Calculated properties

Fe2Pt intermetallic [#227] by r2SCAN meta-GGA → calculated energy gap 0.0 eV
K3U2TiS6 [C2/m] by HSE06 hybrid DFT → calculated energy gap 0.6 eV
strontium silver vanadium telluride (SrAgVTe3) [#11] by HSE06 hybrid DFT (remark: doubtful) → calculated energy gap 0.3 eV
cadmium scandium sulfide (CdSc2S4) [#227], on the r2SCAN structure by QSGW → calculated energy gap 2.9 eV [measured: optical gap = 2.3 eV (spinel, optical absorption)]
AgBiSb2Se6, 2D form by DFT-LDA → calculated energy gap 0.4 eV
orthorhombic SSn [#62], -2.25% biaxial strain in the (001) plane, other dimensions held by CAM-B3LYP → calculated energy gap 3.5 eV [measured: unstrained SSn (orthorhombic, Pnma): band gap = 1.08 eV]
RhPt5 intermetallic, (100)-cut slab, about 10 Å thick, with Ir for the outermost Pt by DFT-LDA → calculated energy gap 0.0 eV
BaPbHgO2I2 [Cm] by HSE06 hybrid DFT → calculated energy gap 3.4 eV
Ga2GeS [#122] by HSE06 hybrid DFT → calculated energy gap 1.5 eV
yttrium scandium indium nitride (Y2ScInN4) [#99], +1% biaxial strain in the (001) plane by SCAN0 → calculated energy gap 2.5 eV
zirconium rhodium silicide (Zr2Rh3Si4) [#64] by r2SCAN meta-GGA → calculated energy gap 0.0 eV
MgMnSi4O10 [P4/ncc] by HSE06 hybrid DFT → calculated energy gap 4.4 eV